Computed values

With r²SCAN, we obtain for MgMnPd₂ [Pmma, #51] a unit cell volume (8 atoms) of 123.5 Å³ and a volume per atom of 15.44 Å³.
With r²SCAN, we obtain for Tl₂PtS₂ [Pbam, #55] a unit cell volume of 243.3 Å³ and a number of formula units Z of 2.
With PET-OMAD-S (machine-learned potential), we obtain for InGa3P2As2 [Pm] a unit cell volume of 181.4 Å³ and a number of atoms in the cell of 8.
With r2SCAN+rVV10, we obtain for CsDyCdSe₃ [Cmcm, #63] a unit cell volume of 741.8 Å³ and a number of atoms in the cell of 24.
Calculations on delafossite LaCuO₂ with PBE+D3(BJ) yield a unit cell volume (hexagonal axes) of 219.1 Å³, a number of atoms in the cell of 12 and a volume per atom of 18.26 Å³.
With r2SCAN+rVV10, we obtain for ScAsSe₃ [P6₃/m, #176] a unit cell volume (Z = 6) of 818.1 Å³.
With AM05, we obtain for Sb₂O₅ [C2/c, #15] a unit cell volume (28 atoms) of 328.4 Å³.
With GGA-PBEsol, we obtain for ScRhNiGa [F-43m, #216] a unit cell volume (16 atoms) of 224.4 Å³ and a volume per atom of 14.02 Å³.
Calculations on Fr₄ZnP₂ [R-3m, #166] with r2SCAN+D3(BJ) yield a unit cell volume (hexagonal axes) of 929.7 Å³ and a number of formula units Z of 3.
With r2SCAN+D3(BJ)+SOC, we obtain for BaRh₂Sn [R-3m, #166] a unit cell volume (hexagonal axes, 12 atoms) of 298.6 Å³ and a volume per atom of 24.88 Å³.
With HSE, we obtain for Ag4CuAl5 [P-6m2] a unit cell volume (Z = 1) of 161.3 Å³.
Calculations on InIrSe3 [C2/m] with r2SCAN+rVV10 yield a unit cell volume of 476.4 Å³ and a number of formula units Z of 4.
Calculations on LiCuAg2ZrSe4 [P-42m] with HSE yield a unit cell volume of 225.5 Å³, a number of atoms in the cell of 9 and a volume per atom of 25.05 Å³.
With HSE, we obtain for Ga₇P₆Sb [R3m, #160] a unit cell volume (hexagonal axes) of 903.3 Å³ and a number of formula units Z of 3.
With r²SCAN, we obtain for CoNi₂Zn [P4/mmm, #123] a unit cell volume (Z = 1) of 45.36 Å³.
With r²SCAN, we obtain for orthorhombic Mn2B [Fddd] a unit cell volume of 439.7 Å³ and a number of formula units Z of 16.
With GGA-PBEsol, we obtain for ordered Sn₀.₂₅Ge₀.₇₅ [R3m, #160] a unit cell volume (hexagonal axes, 12 atoms) of 309.2 Å³.
With r²SCAN, we obtain for Ba₂HgTeO₆ [C2/m, #12] a unit cell volume of 306.6 Å³ and a number of formula units Z of 2.
With GGA-PBEsol, we obtain for A15 Mo₃Si a unit cell volume (8 atoms) of 115.0 Å³.
With OFR2, we obtain for ordered Hg₀.₂₅Cd₀.₇₅S₀.₅Se₀.₅ [R3m, #160] a unit cell volume (hexagonal axes) of 642.1 Å³ and a number of atoms in the cell of 24.
Calculations on In₂GaP₃ [I-4m2, #119] with r²SCAN yield a unit cell volume (Z = 2) of 286.0 Å³.
With PET-OMat-S+D3(BJ) (machine-learned potential), we obtain for GeI₃ [R-3, #148] a unit cell volume (hexagonal axes) of 1003 Å³ and a number of atoms in the cell of 24.
Calculations on beta-GaS with HSE06+D3 yield a unit cell volume (8 atoms) of 167.0 Å³.
Calculations on In₈Al [I4/mmm, #139] with HSE yield a unit cell volume (Z = 2) of 461.5 Å³ and a volume per atom of 25.64 Å³.
Calculations on InGa₂AlO₆ [R-3, #148] with r²SCAN yield a unit cell volume (hexagonal axes) of 314.7 Å³, a number of formula units Z of 3 and a volume per atom of 10.49 Å³.
Calculations on AsO2 [Pnma] with r2SCAN+D4 yield a unit cell volume of 324.5 Å³ and a number of atoms in the cell of 24.
With r²SCAN, we obtain for FePt8Al2 [C2/m] a unit cell volume (22 atoms) of 324.9 Å³.
With r2SCAN+rVV10, we obtain for TlInSiS₄ [Pnma, #62] a unit cell volume (Z = 8) of 1480 Å³.
Calculations on cubic HgF₂ with r²SCAN yield a unit cell volume of 171.1 Å³ and a number of formula units Z of 4.
With GGA-PBEsol, we obtain for ordered Mg₀.₂₅Cd₀.₇₅O [P3m1, #156] a unit cell volume of 122.4 Å³ and a number of atoms in the cell of 8.
Calculations on CsScCl₃ [P6₃/mmc, #194] with r2SCAN+rVV10 yield a unit cell volume of 277.6 Å³, a number of formula units Z of 2 and a volume per atom of 27.76 Å³.
With r²SCAN, we obtain for Ba₂Cu₂BiAs [P-6m2, #187] a unit cell volume (24 atoms) of 671.6 Å³ and a volume per atom of 27.98 Å³.